Calculated properties

Crystal; Space group; Theory; HISS-predicted energy gap [eV]; Offset of the lowest direct gap above the band gap calculated with HISS [eV]
Na₃Sn₂Cl₇; P1; HISS; 4.29; 0.11
LuCdCCl; P3̄m1; HISS; 2.65; 0.00